First-principles data

| formula | space group | theory | hole mass (at 14° from the normal to the ac plane) [m_e] | hole mass (at 38° from [101]) [m_e] |
|---|---|---|---|---|
| C5H6N2O4 | P-1 | r2SCAN+rVV10 | 18 | 29 |